Calculated properties

## RuTiLa₂O₆ [P4/mmm]
PET-OMat-S (machine-learned potential) results
conventional cell volume: 124.8 Å³
number of formula units Z: 1

## Pt₂Cs [P6/mmm]
DFT (PBEsol) results
unit cell volume: 87.99 Å³
number of atoms in the cell: 3
volume per atom: 29.33 Å³

## MoAsP [Pmn2₁]
DFT (PBEsol) results
unit cell volume: 103.1 Å³
number of formula units Z: 2
volume per atom: 17.18 Å³

## AgLuYO₂ [I4mm]
MACE-MPA-0 (machine-learned potential) results
unit-cell volume: 180.5 Å³
number of formula units Z: 2
volume per atom: 18.05 Å³

## HfMgSe₃ [R3̄]
PET-OMat-S (machine-learned potential) results
volume of the unit cell (hexagonal axes): 729.5 Å³
number of atoms in the cell: 30

## Mg₂HgSeTe₂ [I4̄m2]
DFT (PBE) results
volume of the unit cell (Z = 2): 389.8 Å³

## Sb2O3 [Pnma]
DFT (r2SCAN) results
cell volume (Z = 4): 369.2 Å³

## Ga₂ZnMgAgNaS₆ [C2]
hybrid DFT (HSE06) results
cell volume V (24 atoms): 530.4 Å³

## C16H15N3O4 [P-1]
r²SCAN+rVV10 results
cell volume V (76 atoms): 674.9 Å³

## ZnAu₂Zr [Fm3̄m]
DFT (PBE) results
cell volume (16 atoms): 290.9 Å³
volume per atom: 18.18 Å³

## Zr₃Ga₃CsTe₃ [Immm]
r²SCAN+rVV10 results
cell volume (Z = 4): 1089 Å³

## SnGeO4 [I41md]
DFT (PBEsol) results
volume of the unit cell: 259.4 Å³
number of atoms in the cell: 24

## In3BP2As2 [Pmm2]
DFT (LDA) results
cell volume: 176.6 Å³
number of atoms in the cell: 8

## CuAu6In3 [R-3]
DFT (r2SCAN) results
unit cell volume (hexagonal axes, Z = 6): 1135 Å³

## NbHfSi [P3m1]
DFT (PBE) results
unit-cell volume: 57.60 Å³
number of formula units Z: 1

## GaCsSe₂ [C2/c]
DFT (r2SCAN) results
unit cell volume: 560.0 Å³
number of formula units Z: 4

## ScNa₃O₃ [Pm3̄m]
DFT (r2SCAN) results
unit-cell volume: 88.74 Å³
number of formula units Z: 1
volume per atom: 12.68 Å³

## scheelite-type yttrium orthovanadate [I4₁/a]
PET-OMAD-S (machine-learned potential) results
unit-cell volume (Z = 4): 278.4 Å³

## ZnCa₃BaTe₅ [Cm]
DFT (PBEsol) results
unit cell volume (20 atoms): 641.0 Å³
volume per atom: 32.05 Å³

## RhCaSi₅ [P4/mmm]
DFT (LDA) results
unit-cell volume (7 atoms): 112.5 Å³

## LiSi2BN4 [Pc]
DFT (r2SCAN) results
conventional cell volume: 133.6 Å³
number of formula units Z: 2

## CuPt₉Cr₂ [P4/mmm]
MACE-MPA-0 (machine-learned potential) results
unit cell volume (Z = 1): 179.4 Å³

## SnPb₂Se₃ [Pmmm]
DFT (PBEsol) results
unit cell volume: 297.8 Å³
number of atoms in the cell: 12
volume per atom: 24.82 Å³

## IrSF [P3m1]
r²SCAN+rVV10 results
unit cell volume: 45.66 Å³
number of atoms in the cell: 3